formula & space group & theory & result \\
\hline
Hf$_8$C$_4$N & R-3m, No. 166 & r²SCAN & ρλ product along the least favorable axis 48.5 ×10⁻¹⁶ Ω m² \\
SrCoAuP (strontium cobalt gold phosphide) & P4/nmm, No. 129 & r²SCAN & ρλ product along the least favorable axis 57.1 ×10⁻¹⁶ Ω m² \\
ScMgIn intermetallic & P6$_3$/mmc, No. 194 & r²SCAN & ρλ product along the least favorable axis 43.2 ×10⁻¹⁶ Ω m² \\
ordered Ba$_{0.8}$Sr$_{0.2}$Au & P4/mmm, No. 123 & r²SCAN & ρλ product along the least favorable axis 17.4 ×10⁻¹⁶ Ω m² \\
Mg3PdGa12 & P4/mmm & r²SCAN & ρλ product along the least favorable axis 10.5 ×10⁻¹⁶ Ω m² \\
La$_4$As$_3$Se & Pmmm, No. 47 & r2SCAN+rVV10 & ρλ product along the least favorable axis 32.1 ×10⁻¹⁶ Ω m² \\
TaVMo$_{14}$ intermetallic & Cmmm, No. 65 & r²SCAN & ρλ product along the least favorable axis 8.17 ×10⁻¹⁶ Ω m² \\
GdRh$_2$B$_2$C & I4/mmm, No. 139 & r²SCAN & ρλ product along the least favorable axis 16.5 ×10⁻¹⁶ Ω m²; transport spin polarization 6 % \\
PdCu$_3$Ga$_3$ intermetallic & P6$_3$/m, No. 176 & r²SCAN & ρλ product along the least favorable axis 14.5 ×10⁻¹⁶ Ω m² \\
Tl3MnCr3Se8 & R-3m & r²SCAN & ρλ product along the least favorable axis 94.5 ×10⁻¹⁶ Ω m²; transport spin polarization 51 % \\
Ba4PdPtCl2 & P2/m & r2SCAN+rVV10 & ρλ product along the least favorable axis 90.2 ×10⁻¹⁶ Ω m² \\
Zr$_2$Zn$_2$C (zirconium zinc carbide) & R-3m, No. 166 & r²SCAN & ρλ product along the least favorable axis 28.2 ×10⁻¹⁶ Ω m² \\
NiAs (nickel arsenide) & P-6m2, No. 187 & r²SCAN & ρλ product along the least favorable axis 10.1 ×10⁻¹⁶ Ω m² \\
V$_4$AuGeN$_2$ & P-6m2, No. 187 & r²SCAN & ρλ product along the least favorable axis 34.5 ×10⁻¹⁶ Ω m²; transport spin polarization 42 % \\
VMoPd$_4$ intermetallic & P4/mmm, No. 123 & r²SCAN & ρλ product along the least favorable axis 28.4 ×10⁻¹⁶ Ω m² \\
Nb3Au & P4/mmm & r²SCAN & ρλ product along the least favorable axis 9.80 ×10⁻¹⁶ Ω m² \\
YRhAl$_{11}$ intermetallic & C2/m, No. 12 & r²SCAN & ρλ product along the least favorable axis 18.0 ×10⁻¹⁶ Ω m² \\
LaAgGa3 & I4mm & r²SCAN & ρλ product along the least favorable axis 28.4 ×10⁻¹⁶ Ω m² \\
Mg$_4$Zn$_3$ intermetallic & I4/mmm, No. 139 & r²SCAN & ρλ product along the least favorable axis 10.3 ×10⁻¹⁶ Ω m² \\
Ru$_2$CrAl intermetallic & P4/mmm, No. 123 & r²SCAN & ρλ product along the least favorable axis 189 ×10⁻¹⁶ Ω m² \\
LaZnGa3 & I4mm & r²SCAN & ρλ product along the least favorable axis 38.4 ×10⁻¹⁶ Ω m² \\
Ti5Mn3 & P4/mmm & r²SCAN & ρλ product along the least favorable axis 33.4 ×10⁻¹⁶ Ω m²; transport spin polarization 50 % \\
Sr$_2$PtGa$_7$ intermetallic & P-4m2, No. 115 & r²SCAN & ρλ product along the least favorable axis 33.6 ×10⁻¹⁶ Ω m² \\
Y$_3$PtSi$_3$ (yttrium platinum silicide) & Imm2, No. 44 & r²SCAN & ρλ product along the least favorable axis 46.5 ×10⁻¹⁶ Ω m²; transport spin polarization 12 % \\
Ca$_2$AlGe$_3$ (calcium aluminum germanide) & Pnma, No. 62 & r²SCAN & ρλ product along the least favorable axis 238 ×10⁻¹⁶ Ω m² \\
Ba4Au2In & Cmmm & r²SCAN & ρλ product along the least favorable axis 29.9 ×10⁻¹⁶ Ω m² \\
Sc$_3$Mg$_4$Au$_4$ intermetallic & Immm, No. 71 & r²SCAN & ρλ product along the least favorable axis 25.8 ×10⁻¹⁶ Ω m² \\
Zr3MnSi2 & Pnma & r²SCAN & ρλ product along the least favorable axis 36.1 ×10⁻¹⁶ Ω m² \\
Pd$_4$InSn intermetallic & C2/m, No. 12 & r²SCAN & ρλ product along the least favorable axis 10.0 ×10⁻¹⁶ Ω m² \\
Ba$_2$Al$_7$Sn intermetallic & P-4m2, No. 115 & r²SCAN & ρλ product along the least favorable axis 109 ×10⁻¹⁶ Ω m² \\
ZrCuAl intermetallic & P-62m, No. 189 & r²SCAN & ρλ product along the least favorable axis 37.5 ×10⁻¹⁶ Ω m² \\
La$_4$Ni$_2$Au$_5$ intermetallic & P2/m, No. 10 & r²SCAN & ρλ product along the least favorable axis 22.1 ×10⁻¹⁶ Ω m² \\